First-principles data

1. tetragonal CuGaTe2(103)/orthorhombic Sb2S3(100) heterojunction: r2SCAN+rVV10 with HSE06 band edges band offset VBM(CuGaTe2) − VBM(Sb2S3) 0.956 eV, band offset CBM(CuGaTe2) − CBM(Sb2S3) 0.370 eV
2. orthorhombic La5MgIn6 (space group Immm): r2SCAN meta-GGA electron occupation of the 5p subshell per indium atom 2.1, occupied In 5p band centre relative to EF -1.74 eV
3. monoclinic Sc4AsP2Se (space group P2/m): r2SCAN meta-GGA CIELAB lightness L* 66, a* value -1, color parameter b* -2, C* 2
4. triclinic ordered GeSe0.25S0.75 (space group P-1): r2SCAN+rVV10 shifted to the HSE06 gap calculated optical absorption onset relative to Eg 0.44 eV, photon energy hν at the 10 per micron onset of direct absorption 2.39 eV, α_dir(589 nm) 1.1 per μm, limiting efficiency of a 0.5-micrometre-thick solar cell based on the direct absorption spectrum 20.6 %
5. orthorhombic In4N2AsSb (space group Pmm2), substitutional sulfur impurity at the arsenic site, substitution level 1/4: DFT (PBEsol) substitutional energy -1.25 eV
6. Rb3Ta(O2)4 (space group I-42m): r2SCAN meta-GGA energy separation between the two highest valence bands 0.06 eV
7. tetragonal Mg5ZrAg4 (space group P4/mmm): r2SCAN meta-GGA orbital-resolved DOS at EF for Zr 4d (eV⁻¹ per Zr atom) 1.23, orbital-resolved DOS at EF for Ag 4d (eV⁻¹ per Ag atom) 0.025
8. MoTe2 (space group P-6m2): r2SCAN + SOC (remark: The undoped crystal's own electrons and holes change the coefficient by 10 μV/K or more up to 10¹⁹ per cm³ at 900 K, and the second set's often at heavier doping and lower temperature too. Those values hang on the gap, and on giving electrons and holes the same relaxation time. r2SCAN usually makes a gap too narrow. HSE06 gives these bands a gap of 1.25 eV) intrinsic conductivity normalised by the relaxation time τ at 600 K 0.00081 ×10¹⁸ per Ω m s, intrinsic conductivity normalised by the relaxation time τ at 900 K 0.035 ×10¹⁸ per Ω m s
9. orthorhombic CuSnIrS4 (space group Imma): r2SCAN meta-GGA Fröhlich α (electrons) 0.331, conduction-band polaron binding energy 7.9 meV, e⁻ polaron eff. mass 0.49 mₑ, Fröhlich polaron coupling constant for holes 0.490, hole-polaron binding energy Eb 12 meV, polaron mass for holes 0.75 mₑ
10. C18H16Cl2N2O10 (space group P-1): r2SCAN+rVV10 hull distance 385 meV per atom, E_coh 4.84 eV/atom, mass density 1.72 g/cm^3
11. tetragonal Pd5AgTe (space group P4/mmm): r2SCAN meta-GGA average QTAIM atomic volume of Pd 17.0 Å3, average QTAIM atomic volume of Ag 15.4 Å3, average QTAIM atomic volume of Te 19.7 Å3
12. rhombohedral KSmTe2 (space group R-3m): r2SCAN+rVV10 K RMS displacement per axis at 298 K 0.139 angstrom, Sm RMS displacement per axis at 298 K 0.107 angstrom, Te RMS displacement per axis at 298 K 0.108 angstrom
13. tetragonal Y5AuTe4(310) slab (space group I4/m): r2SCAN+rVV10 E_vac − EF 3.24 eV
14. monoclinic Y5AgS4 (space group C2/m): r2SCAN meta-GGA R(450 nm) 41 %, R(550 nm) 55 %, R(633 nm) 60 %, R(650 nm) 61 %
15. monoclinic Y6Bi3As2Te (space group C2/m): r2SCAN+rVV10 Vzz at the As nucleus -1.47 ×10²¹ V/m², EFG asymmetry parameter η at the As site 0.46, As quadrupolar coupling magnitude 11.1 MHz, highest-frequency As NQR line 5.74 MHz, Vzz at the Te nucleus -3.79 ×10²¹ V/m², EFG asymmetry parameter η at the Te site 0.70
16. orthorhombic LiLa4CuO8(131) slab (space group Cmmm), terminated by a half-occupied layer of O, with 2 La beneath, from the bulk band edges: HSE06 hybrid DFT valence band maximum below the vacuum level 6.45 eV
17. orthorhombic Hg2GeO4 (space group Fddd), substitutional lanthanum impurity at the mercury site: HSE06 hybrid DFT (+/0) donor level above the valence band 2.24 eV, (+/0) donor level below the conduction band 0.04 eV
18. Ba2NiPd3Sb4 (space group P-4m2): r2SCAN meta-GGA worst-axis ρ0λ 76.6 ×10⁻¹⁶ Ω m²
19. Ba4GaTaO8 (space group Cmmm): r2SCAN meta-GGA m*h,∥c 1.6 mₑ, hole effective mass along [100] 1.7 mₑ, mh* (∥ b) 11 mₑ
20. rhombohedral Ga3Al2As4Sb (space group R3m): PET-OMat-S+D3(BJ) (machine-learned potential) atomic volume 24.1 A^3/atom
21. tetragonal In2AlSb3 (space group I-4m2), antimony-site vacancy, 2c position, (x, y, z) = (0, 0.5, 0.25): r2SCAN+rVV10 with HSE06 band edges (remark: further charges may be stable) (+/-) transition level above the valence band 0.25 eV, (+/-) transition level below the conduction band 0.68 eV, (-/3-) transition level above the valence band 0.91 eV, (-/3-) transition level below the conduction band 0.03 eV
22. a-Sn0.76Zn0.14In0.1O1.81: r2SCAN with HSE06's shift (remark: a learned potential made the glass) optical constant n at 633 nm 2.105
23. hexagonal BaSiO3 (space group P6_3/mmc): HSE06 hybrid DFT calculated bandgap 6.74 eV
24. monoclinic Ca3ReO6 (space group P2_1/c): PBEsol+U (remark: without LO-TO splitting) highest optical phonon frequency at Γ 785 cm-1